Calculated properties

WNi2 (space group P6/mmm, No. 191) was studied in rMS-RPBEl, where its cell volume (3 atoms) equals 36.22 Å³.

TiS2 (space group R-3m, No. 166) was studied in rev-vdW-DF2, where its cell volume (hexagonal axes, 9 atoms) equals 185.9 Å³.